Calculated properties

| formula | symmetry | system | functional | remark | result |
|---|---|---|---|---|---|
| Pd8AuSi2 | No. 71 | - | DFT-r2SCAN | - | interband contribution to ε2 at 0.5 eV 92; interband contribution to ε2 at 0.75 eV 51; interband contribution to ε2 at 1 eV 43; interband contribution to ε2 at 1.25 eV 33; interband contribution to ε2 at 1.5 eV 29; interband contribution to ε2 at 2 eV 19 |
| Ba2SrPbTe4 | P2/m | - | DFT-r2SCAN | - | average ε∞ 6.856; n_avg (long-wavelength limit, mean over directions) 2.619 |
| Cs2ZrSe3 | No. 63 | metal: Li | r2SCAN+rVV10 | - | reduction potential vs. Li 0.89 V; first-step Li uptake capacity 90 mAh/g |
| NdPdAs | No. 194 | free carriers (electrons) | r2SCAN + spin-orbit coupling | The undoped crystal's own electrons and holes change the coefficient by 10 μV/K or more up to 10²¹ per cm³ at 300 K, up to 10²¹ at 600 K and up to 10²¹ at 900 K, and the second set's often at heavier doping and lower temperature too. Those values hang on the overlap, and on giving electrons and holes the same relaxation time. r2SCAN can close a real gap. In the DFT code and without spin-orbit coupling, HSE06 gives these bands no gap | S at carrier concentration 1e+18 cm⁻³ and T = 300 K -7 μV/K; S at carrier concentration 1e+19 cm⁻³ and T = 300 K -8 μV/K; S at carrier concentration 1e+20 cm⁻³ and T = 300 K -9 μV/K; S at carrier concentration 1e+21 cm⁻³ and T = 300 K -18 μV/K |
| Sr2RuNbO6 | No. 14 | - | r2SCAN+DMFT at 600 K | - | relative DMFT spectral weight of the magnetic ions at the poorer gap edge (taken as 0 for no gap or a gap set by a wide band) 76 % |
| NaMg2IO6 | No. 58 | - | DFT-r2SCAN | - | density-of-states mass of conduction electrons 0.54 mₑ; conduction-band effective DOS at room temperature 1e+19 per cm³; splitting between the lowest and second-lowest conduction bands 0.78 eV; effective mass of holes 2.8 mₑ; m*_DOS,h 3.1 mₑ; effective valence band density of states (300 K) 1.3e+20 per cm³ |
| AgMg2GaS4 | I-42m | holes | HSE06 + spin-orbit coupling | - | S at carrier concentration 1e+18 cm⁻³ and T = 600 K 808 μV/K; S at carrier concentration 1e+19 cm⁻³ and T = 600 K 610 μV/K; S at carrier concentration 1e+20 cm⁻³ and T = 600 K 412 μV/K; S at carrier concentration 1e+21 cm⁻³ and T = 600 K 216 μV/K |
| ε-Cu3Sb | Pmmn | - | DFT-r2SCAN | - | electronic density of states at the Fermi level N(EF) 0.26 per eV per atom |
| Ta3Mn4Al | No. 123 | - | DFT-r2SCAN | - | average volume of tantalum atoms by Bader partitioning 15.3 Å³; average volume of manganese atoms by Bader partitioning 14.4 Å³; average volume of aluminum atoms by Bader partitioning 13.1 Å³ |
| Mn7SbO8(AsO4) | No. 74 | - | r2SCAN+U | - | VBM offset between the two spin channels 0.11 eV; energy separation between the spin-up and spin-down conduction band minima 0.04 eV |
| Sr6Cu(CN2)2N3 | P21/c | - | DFT-r2SCAN | - | E_hull 0.0 meV per atom; energy of cohesion 4.82 eV per atom; crystallographic density Dx 4.24 g/cc |
| W2MoTe6 | No. 187 | - | r2SCAN+rVV10 | - | density-of-states mass of conduction electrons 2.5 mₑ; conduction-band effective DOS at room temperature 1e+20 per cm³; splitting between the lowest and second-lowest conduction bands 0.16 eV; effective mass of holes 0.74 mₑ; m*_DOS,h 1.3 mₑ; effective valence band density of states (300 K) 3.7e+19 per cm³ |
| Bi2Te3-type In2Te3 (10-11) | - | terminated by Te over In and Te | r2SCAN+rVV10 | - | surface relaxation Δz of the outer Te atoms (relative to the slab center, outward positive) 0.35 Å |
| cubic V3Sb(110)/PbFCl-type LaSF(001) interface | - | - | r2SCAN+rVV10 | this method failed a lab check: work of separation | work of separation per unit area 2.12 J m-2 |
| tetragonal Mo5Si3 | I4/mcm | - | DFT-r2SCAN | - | shortest Mo–Mo bond length 2.45 Å; shortest Si–Si bond length 2.45 Å; Mo–Si nearest-neighbor distance 2.53 Å |
| MgTlBiCl6 | No. 149 | +2.4% biaxial strain in the (11-20) plane | DFT-HSE06 | - | theoretical energy band gap 4.6 eV |
| Sc3VFe4 | No. 166 | - | PBEsol+DMFT | - | maximum long-time d-shell magnetic moment in the paramagnetic phase 0.858 Bohr magnetons; instantaneous d-shell moment (maximum over sites) 1.978 Bohr magnetons; quasiparticle mass enhancement 1.766 |
| LaRuPF | No. 129 | - | DFT-r2SCAN | - | color coordinate L* 74; CIELAB a* (+ red, − green) -5; b* value 10; CIELAB chroma C* 12 |
| Heusler YAg2In | - | - | DFT-r2SCAN | - | ΔHf -0.4 eV per atom |
| HfNi3Zn4 | No. 139 | - | DFT-PBEsol | - | minimum optical phonon frequency ω_min at the Γ point (imaginary modes negative) -43.12 cm^-1 |
| monolayer MoSSe (S side down) on Td-WTe2 | - | - | r2SCAN+rVV10 | - | work of adhesion W_adh for rigid separation 0.279 J m-2; interface distance d 3.391 Å; contact work function 4.436 eV; E_vac(with sheet) − E_vac(without sheet) -0.488 eV |
| AgPtCu | No. 129 | on the lattice of CoPtCu | DFT-r2SCAN | - | minimum optical phonon frequency ω_min at the Γ point (imaginary modes negative) 82.75 cm^-1 |
| β-Y2Si2O7 | No. 12 | N-for-O substitution (N_O), site 2c at 0 0 0.5 | r2SCAN with HSE06 band edges | - | ZPL position for electron capture by a center of charge 0 3.77 eV; relaxation energy E_rel (electron capture, initial charge 0) 1.16 eV; mean energy of the phonons coupled to electron capture by a center of charge 0 83 meV; lower bound on the electron–phonon coupling strength (Huang–Rhys S) for electron capture at defect charge 0 14.0; PL band maximum ħω_max for radiative capture of a CBM electron in charge state 0 2.61 eV |
| Y2ScInS6 | R3 | - | DFT-r2SCAN | - | electron Fröhlich coupling constant 1.90; conduction-band polaron binding energy 78 meV; conduction-band polaron mass 1.4 mₑ; hole Fröhlich parameter αh 1.76; hole-polaron binding energy Eb 72 meV |